According to r2SCAN+SOC, a v_Nb^0 center in NbTa2Hf2C5 (space group No. 139) (relative to the pure elements, supercell of 50 atoms) (remark: doubtful: it includes the strain energy of another functional's geometry) has a formation energy of 5.36 eV.

According to PBEsol, a neutral N vacancy (next to 6 In) in YIn3N4 (space group Pm-3m) (32-atom cell, from the pure elements) has a formation energy of 1.34 eV.

According to r²SCAN, a v_O^0 center in AlLaTeO6 (space group No. 163) (O-rich) has a formation energy of 3.39 eV.

At the r²SCAN level, a v_Ge^0 center in CoSmGe (space group No. 62) (Ge-rich) shows a formation energy of 3.18 eV.

According to r²SCAN, a Va_V^0 center in palmierite-type V2Ba3O8 (V-rich) has a formation energy of 13.29 eV.

At the r²SCAN level, a Ga_Al^0 center in Al2GaInN4 (space group No. 121) (relative to the pure elements, supercell of 32 atoms) shows a formation energy of 1.91 eV.

According to HSE06, a Hf_Ge^0 center in HfGe3Si2N8 (space group No. 160) (relative to the pure elements, supercell of 28 atoms) (remark: doubtful: it includes the strain energy of another functional's geometry) has a formation energy of -3.12 eV.

At the MACE-MPA-0 (machine-learned potential) level, an Ag_Mg^0 center in ZnAg5Mg (space group No. 123) (relative to the pure elements, supercell of 28 atoms) shows a formation energy of 0.65 eV.

According to HSE06, a Ga_W^0 center in WGaInO6 (space group No. 113) (relative to the pure elements, supercell of 36 atoms) (remark: doubtful: it includes the strain energy of another functional's geometry) has a formation energy of 8.19 eV.

According to r2SCAN+rVV10, a v_Br^0 center in C14H20Br3IN2 (space group No. 15) (Wyckoff site 8f, x = 0.19, y = 0.43, z = 0.39, Br-rich chemical potential) has a formation energy of 1.25 eV.

At the PBEsol level, a v_Ga^0 center in GaScN2 (space group No. 166) (relative to the pure elements, supercell of 28 atoms) shows a formation energy of 5.62 eV.

According to r2SCAN+SOC, a v_Zr^0 center (17-fold site) in Zr5BSn3 (space group No. 193) (relative to the pure elements, supercell of 36 atoms) has a formation energy of 4.58 eV.

At the MACE-MPA-0 (machine-learned potential) level, a neutral C vacancy (site 2 of 2) in Zr5C4N (space group C2/m) (30-atom cell, from the pure elements) shows a formation energy of 0.96 eV.

According to PBEsol, a v_Pd^0 center (site 3 of 3) in SnPd5Mg6 (space group No. 12) (relative to the pure elements, supercell of 24 atoms) has a formation energy of 1.42 eV.

According to r²SCAN, a neutral Se vacancy in Na2SnSe3 (space group P21/c) (Se-rich) has a formation energy of 1.12 eV.

According to r²SCAN, a v_N^0 center in Hf2CoN2 (space group No. 139) (N-rich) has a formation energy of 3.52 eV.